Simulation summary

| Crystal | Symmetry | Case | Method | Remark | Result |
|---|---|---|---|---|---|
| tetragonal ordered Ga₀.₂₅Sc₀.₂₅Al₀.₅N | I-4m2 | - | r2SCAN | - | ΔE_f -1.3 eV atom⁻¹ |
| orthorhombic Pd₅RhCa₆ | Cmmm | - | r2SCAN | - | electronic DOS at the Fermi energy 0.34 per eV per atom |
| TiFe4Zn | F-43m | neutral Ti-on-Fe antisite, 24-atom cell | r2SCAN | doubtful | DOS near E_F (about ±0.4 eV) 0.749 states/eV per atom; spin polarization around the Fermi energy -40.30 %; cell spin magnetic moment 25.64 μB; highest spin moment of any atom 2.458 μB |
| orthorhombic Au₇Cu₂Pd₃ | Fmmm | - | r2SCAN | - | imaginary part of the interband dielectric function at 3 eV 9.8; imaginary part of the interband dielectric function at 5 eV 4.7 |
| monoclinic TaCe₂NaO₆ | P2₁/c | - | HSE06 | - | largest sphere-integrated Ce moment magnitude 0.94 μB |
| Zn3BeSe4 | P-43m | - | r2SCAN | signs depend on the cell's orientation | e14 component of the piezoelectric stress tensor -0.04 C/m² |
| orthorhombic CdCa₂O₃ | Immm | - | MACE-MPA-0 (machine-learned potential) | - | K_0 106 GPa |
| tetragonal SnMg₂YN | P4/mmm | - | r2SCAN | - | lightness (L*) 73; CIELAB a* (+ red, − green) -1; CIE 1976 b* coordinate -2; C*_ab 2 |
| orthorhombic PdRb₂Br₃F | Amm2 | - | r2SCAN+rVV10 | - | electron effective mass m* 0.81 m₀ |
| tetragonal ThCs₂I₂Br₄ | I4/mmm | - | r2SCAN+rVV10 | - | mean Bader effective charge Q_B of Cs 0.86 e; mean Bader effective charge Q_B of Th 2.37 e; mean Bader effective charge Q_B of I -0.65 e; mean Bader effective charge Q_B of Br -0.70 e |
| BaLa3Se4 | Cmmm | - | r2SCAN+rVV10 | - | lightness (L*) 51; CIELAB a* (+ red, − green) 1; CIE 1976 b* coordinate 33; C*_ab 33 |
| monoclinic Ni₃Co₂Fe | P2₁/m | - | r2SCAN + SOC | - | MAE density 1.18 MJ/m³; magnetic anisotropy ΔE 0.080 meV per magnetic atom; anisotropy field 1.9 T; dimensionless magnetic hardness (κ) 0.77; BH_max limit 491 kJ/m³; magnetic polarization J (spin only) 1.57 T |